First-principles data

[r2SCAN, with a core hole] TmPt2Si2 (I4/mmm): average Pt 4f7/2 core-electron binding energy (CEBE) in the core-hole approach = 72.27 eV, maximum Pt 4f7/2 BE difference between sites = 0.00 eV